Simulation summary

According to PBEsol, NaPCO (space group R-3) has a heat of formation of -0.80 eV/atom.
At the LDA level, PbBeZn2Te4 (space group P3m1) shows a heat of formation of -0.25 eV/atom.